Simulation summary

Calculations on stannite-type Cu₂ZnSnS₄ with vdW-DF3-opt2 yield a unit cell volume (16 atoms) of 318.9 Å³.
Calculations on low cristobalite (SiO₂) with PET-OMAD-S (machine-learned potential) yield a unit cell volume of 178.2 Å³ and a number of atoms in the cell of 12.
With r²SCAN+rVV10, we obtain for zinc-blende GaSb (space group F-43m) a unit cell volume (Z = 4) of 228.1 Å³ and a volume per atom of 28.51 Å³.
Calculations on Al2 Au1 Ga1 La1 (space group Imm2, #44) with PET-OMat-S (machine-learned potential) yield a cell volume of 210.3 Å³ and a number of formula units Z of 2.